Computed values

Crystal & Symmetry & Case & Functional & Remark & Result \\
\hline
In2Al3N5 & R3m & +1% biaxial strain in the (0001) plane & DFT-r2SCAN & - & lowest zone-center optical phonon frequency (negative if imaginary) 64.42 cm⁻¹; average electronic part of the relative permittivity 5.425; directionally averaged long-wavelength refractive index 2.329 \\
La5Pd2Ge & I4/mcm & - & DFT-r2SCAN & - & number of electrons in occupied 5d states per La atom 2.1; DOS-weighted average of E − E$_F$ over occupied La 5d states -1.71 eV; number of electrons in occupied 4f states per La atom 0.2; DOS-weighted average of E − E$_F$ over occupied La 4f states -1.58 eV; number of electrons in occupied 4d states per Pd atom 9.2; DOS-weighted average of E − E$_F$ over occupied Pd 4d states -3.56 eV \\
RbFeScF$_6$ & C2 & - & r2SCAN+U & - & E_above_hull 46 meV per atom; D$_{calc}$ 3.14 g/cc \\
Nd$_3$Si$_2$S$_8$Br & C2/c & - & DFT-r2SCAN & - & hole effective mass m$_h$* at 2° from [100] 1.2 m0; hole eff. mass (b direction) 2.8 m0; effective hole mass along a direction tilted 2° from the normal to the a–b plane 5.0 m0 \\
wurtzite GaN & P63mc & As on N's site next to a vacancy of N & DFT-HSE06 & - & complex binding energy (Fermi level at the valence band maximum, energy released on pairing) 0.06 eV; complex binding energy (Fermi level in the middle of the gap, energy released on pairing) 0.39 eV; complex binding energy (Fermi level at the conduction band minimum, energy released on pairing) 1.23 eV; complex binding energy (neutral defects, energy released on pairing) 0.82 eV \\
CaMg$_4$In$_5$ & P4/mmm & - & DFT-r2SCAN & - & free-carrier plasma energy without interband screening 7.41 eV; lowest unscreened intraband plasma energy over electric-field directions 5.19 eV; position of the lowest plasmon resonance 11.42 eV; plasmonic FOM (−Re ε/Im ε) at 633 nm 1.0; absorptance averaged over the solar spectrum in the opaque limit 18 %; luminous transmittance of a 10 nm thick film 22 % \\
AgTiTeO$_6$ & C2/c & at 600 K & DFT-r2SCAN & - & frequency ω at which the normalized cumulative κ$_L$ reaches 50% 60 cm⁻¹; frequency ω at which the normalized cumulative κ$_L$ reaches 90% 175 cm⁻¹ \\
Rb$_3$NiO$_2$ & P4$_2$/mnm & - & r2SCAN+rVV10 & - & DOS effective mass m$_d$* of the conduction band 3.3 m0; 300 K effective density of conduction-band states N$_C$ 1.5e+20 cm^-3; separation between the lowest conduction band and the next one of the same spin 0.00 eV; absolute energy difference between the majority- and minority-spin conduction band edges 0.47 eV; effective mass of holes 18 m0; m*$_{DOS}$,h 8.7 m0 \\
CrRh$_6$Zn$_5$ & Cmmm & - & DFT-r2SCAN & - & cell volume per atom 13.3 Å3/atom \\
TiCo$_5$Al$_4$ & P4/mmm & - & DFT-r2SCAN & metallic, and in good metals electrons carry most of the heat & Pugh's ductility index (B/G) 1.44; longitudinal wave speed c$_L$ 7.35 km/s; transverse elastic wave velocity v$_t$ 4.41 km/s; average speed of sound 4.88 km/s; Debye temperature θ$_D$ 638 K; theoretical minimum κ$_L$ 1.7 W/(m·K) \\
SrY$_2$S$_3$ & Immm & - & DFT-PBEsol & - & cell volume per atom 22.0 Å3/atom \\
Ta2Nb3Mo2 & R-3m & - & DFT-r2SCAN & - & imaginary part of the dielectric constant due to interband transitions at 3 eV 20; imaginary part of the dielectric constant due to interband transitions at 5 eV 21 \\
Na3RuH7 & P42/mnm & - & r2SCAN with spin–orbit coupling & - & SOC-corrected r2SCAN band gap 2.87 eV \\
tetragonal Ga$_2$AsP(100) [zincblende (110)] covered by cubic TmAu(110) & - & - & r2SCAN+rVV10 & - & closest atomic contact across the interface 2.65 Å; interface dipole potential step ΔV -1.00 eV \\
diamond (C) & - & S$_\text{C}$–H$_\text{i}$ center & DFT-HSE06 & - & complex binding energy (Fermi level at the valence band maximum, energy released on pairing) -0.89 eV; complex binding energy (Fermi level in the middle of the gap, energy released on pairing) 3.11 eV; complex binding energy (Fermi level at the conduction band minimum, energy released on pairing) 1.44 eV; complex binding energy (neutral defects, energy released on pairing) 2.84 eV \\
GaAl$_2$AsSb$_2$ & Cm & - & DFT-PBEsol & doubtful & average electronic part of the relative permittivity 13.19; directionally averaged long-wavelength refractive index 3.631 \\